DFT results

Within r2SCAN, Sr5Ca2 (space group C2/m) is found to have a cell volume of 736.4 Å³ and a number of formula units Z of 2.
NaSi2N3 (space group Cmc2_1) was studied in r2SCAN+rVV10, where its cell volume equals 251.8 Å³, its number of formula units Z equals 4 and its volume per atom equals 10.49 Å³.
Within PET-OMat-S (machine-learned potential), Cu4Mg4LaCa (space group P-1) is found to have a cell volume of 216.8 Å³ and a number of formula units Z of 1.
Ti3MgC (space group Pm-3m) was studied in r2SCAN, where its cell volume equals 76.60 Å³ and its number of atoms in the cell equals 5.
Within r2SCAN, Cr5Mo (space group Cmmm) is found to have a cell volume of 160.2 Å³ and a number of atoms in the cell of 12.
Ti2CrMnO6 (space group R3) was studied in PBEsol (remark: not the ground state), where its cell volume (hexagonal axes) equals 302.3 Å³ and its number of formula units Z equals 3.
Within PBE+D3(BJ), cristobalite-type BAsO4 is found to have a cell volume of 137.7 Å³, a number of atoms in the cell of 12 and a volume per atom of 11.48 Å³.
KNaTiGeO5 (space group P1) was studied in r2SCAN, where its cell volume (Z = 1) equals 161.5 Å³.
ordered SnS0.75Te0.25 (space group C2/m) was studied in r2SCAN, where its cell volume (16 atoms) equals 422.1 Å³.
Within r2SCAN+rVV10, CdKBr2Cl (space group P2_1/m) is found to have a cell volume (Z = 2) of 296.9 Å³ and a volume per atom of 29.69 Å³.
Within r2SCAN, V2Cu (space group P-3m1) is found to have a cell volume of 76.76 Å³ and a number of atoms in the cell of 6.
Within r2SCAN-L, CdPd3 (space group P6_3/mmc) is found to have a cell volume (8 atoms) of 130.6 Å³ and a volume per atom of 16.32 Å³.
Within LAK, beta1-Ni3Si is found to have a cell volume of 43.32 Å³ and a number of atoms in the cell of 4.
ordered W0.25Mo0.75Se3 (space group Pm) was studied in rVV10, where its cell volume (16 atoms) equals 445.3 Å³ and its volume per atom equals 27.83 Å³.
NiY2S (space group Cmcm) was studied in r2SCAN, where its cell volume equals 334.2 Å³, its number of atoms in the cell equals 16 and its volume per atom equals 20.89 Å³.
Sn2HfGeO8 (space group Pm) was studied in PBEsol, where its cell volume equals 156.6 Å³ and its number of formula units Z equals 1.